* hexagonal BCePt2 (P6222), (10-11) surface, Ce-terminated, with CePt beneath: r²SCAN vacuum work function 2.29 eV